{"formula": "CsLiCdS2", "sg": "P3m1", "xc": "PBEsol", "elastic Debye temperature θ_D [K]": 244.1}
{"formula": "RhLiCu4", "sg": "F-43m", "xc": "HISS", "cell volume per atom [Å³/atom]": 12.9}
{"formula": "ScZr2", "sg": "Cmcm", "case": "(001) surface plane, ScZr2 termination above ScZr2", "xc": "r2SCAN", "isotropic part of the surface stress tensor (positive for tension) [N/m]": 1.3}
{"formula": "RbBaSrO6I", "sg": "R3", "xc": "r2SCAN", "elastic stiffness constant C33 [GPa]": 105.4, "elastic stiffness constant C44 [GPa]": 17.96, "polycrystalline Poisson's ratio ν (Hill average)": 0.289, "longitudinal sound speed in the polycrystalline material [km/s]": 4.095, "polycrystalline transverse sound velocity [km/s]": 2.232, "elastic Debye temperature θ_D [K]": 280.9}
{"formula": "Sc4As3Te", "sg": "Cmmm", "xc": "r2SCAN", "rms displacement of Te along the a axis at 298 K [angstrom]": 0.075, "Te rms displacement from equilibrium along b, ⟨u_b²⟩^(1/2), at 298 K [angstrom]": 0.075, "Te c-axis RMS displacement at 298 K [angstrom]": 0.078}
{"formula": "chromium(II) hydrazinium sulfate", "sg": "P-1", "xc": "r2SCAN+rVV10", "root-mean-square displacement of Cr along one axis at 298 K [angstrom]": 0.109, "root-mean-square displacement of N along one axis at 298 K [angstrom]": 0.116, "root-mean-square displacement of H along one axis at 298 K [angstrom]": 0.178, "root-mean-square displacement of S along one axis at 298 K [angstrom]": 0.103, "root-mean-square displacement of O along one axis at 298 K [angstrom]": 0.130}
{"formula": "Ba2YPaO6", "sg": "Fm-3m", "case": "(100) surface", "xc": "r2SCAN", "surface energy σ [J/m²]": 0.94}
{"formula": "titanium dioxide-II", "sg": "Pbcn", "xc": "derived from HSE06, and from the study of doping limits (r2SCAN, against HSE06's band edges)", "Fermi energy range ΔE_F between the two doping limits [eV]": 2.85}